- (NS2F2)(BF4) (Imm2): r²SCAN+D4 average volume per atom 17.8 Å³/atom
- PdNi2Ge (I4/mcm, tetragonal): r²SCAN average volume per atom 12.5 Å³/atom